Simulation summary

r²SCAN+rVV10 run on YAlSe3 (Pm) finished: total spin moment per formula unit = 0.00 μB
DFT-PBE run on Dy2Ir5B2 (No. 166) (remark: 4f moments left out) finished: magnetic moment per formula unit = 0.00 μB